Formula	Symmetry	Method	Remark	Net magnetic moment [μB per formula unit]
Ba4LaO10B3	Cm	r2SCAN	-	0.00
TiPSe3	R-3	r2SCAN	another spin order may be lower	1.1
RbCsF3	Cm	r2SCAN	-	1.0
Pd2Lu	I4/mmm	r2SCAN	-	0.00